Calculated properties

We ran r2SCAN on B<sub>8</sub>Mn<sub>2</sub>NbZr (space group P2/m) and found that its total spin moment is 0.00 μB/formula unit.

When TiNiSi-type CoMnSi is calculated with r2SCAN, the net moment per formula unit is 4.0 μB.

We ran HSE06 on BiGd<sub>4</sub>O<sub>4</sub>Sb (space group P4/mmm) (remark: another spin order may be lower) and found that its magnetic moment is 28.00 μB/formula unit.

When Fe2Co2B (space group Pmmn) is calculated with r2SCAN (remark: the magnetic order is undecided), the total spin moment per formula unit is 7.39 μB.

We ran r2SCAN on Mg3Au2Al5 (space group C2/c) and found that its M<sub>tot</sub> is 0.00 μB per formula unit.

When MnZn13 (space group C2/m) is calculated with HSE06 (remark: other calculations of this phase find no net moment), the total spin moment is 2.98 μB/formula unit.

We ran r2SCAN on ReSc<sub>2</sub>Tc<sub>3</sub> (space group P6<sub>3</sub>/mmc) and found that its total magnetic moment per formula unit is 0.00 μB.

We ran r2SCAN+rVV10 on Ba3Ti2O7 (space group I4/mmm) and found that its magnetic moment is 0.00 μB per formula unit.

We ran HSEsol on BaBr<sub>6</sub>Sn<sub>2</sub> (space group P-31m) and found that its total spin moment is 0.00 μB per formula unit.

We ran PBEsol on Cr1 Cs1 O8 S2 (space group P-3) and found that its M<sub>tot</sub> per f.u. is 3.0 μ_B.

When Bi<sub>2</sub>OSrTi<sub>2</sub> (space group P4/mmm) is calculated with r2SCAN+rVV10, the M<sub>tot</sub> per f.u. is 0.00 μ_B.

When B<sub>12</sub>HfOs<sub>3</sub>Zr<sub>8</sub> (space group Pmmm) is calculated with r2SCAN, the total magnetic moment per formula unit is 0.00 μB.

When InSnV<sub>6</sub> (space group Pm-3) is calculated with PBEsol, the total magnetic moment is 0.00 μB per formula unit.

When Al1 Co1 F7 Tl2 (space group Imma) is calculated with r2SCAN, the magnetic moment per formula unit is 0.00 μB.

We ran PBEsol on MnPbSe<sub>2</sub> (space group I4<sub>1</sub>/amd) and found that its magnetic moment is 0.00 μB per formula unit.

When PdTa2O7 (space group P21212) is calculated with r2SCAN+rVV10, the total spin moment per formula unit is 0.00 μB.

When LaO<sub>5</sub>TiY (space group P2<sub>1</sub>/c) is calculated with r2SCAN, the magnetic moment is 0.00 μB/formula unit.

We ran PBEsol+SOC on Ni<sub>3</sub>O<sub>6</sub>Pt (space group R3) (remark: not the ground state) and found that its magnetic moment is 3.8 μB/formula unit.

We ran r2SCAN on AgUF6 (space group P42/mcm) and found that its net moment is 0.00 μB/formula unit.

We ran r2SCAN on CaSe<sub>3</sub>Zr (space group R-3) and found that its net moment per formula unit is 0.00 μB.

We ran r2SCAN on Ca<sub>6</sub>LiN<sub>6</sub>Ni<sub>5</sub> (space group P2/m) and found that its magnetic moment is 0.00 μB per formula unit.

We ran r2SCAN+rVV10 on AuPb<sub>2</sub>S<sub>5</sub>U (space group Cmc2<sub>1</sub>) and found that its magnetic moment per formula unit is 0.00 μB.

When MgScMn2Al (space group I-4m2) is calculated with r2SCAN (remark: another spin order may be lower), the magnetic moment is 4.15 μB per formula unit.

When GdO<sub>6</sub>TaTi (space group P2<sub>1</sub>/c) is calculated with r2SCAN, the net moment per formula unit is 0.00 μB.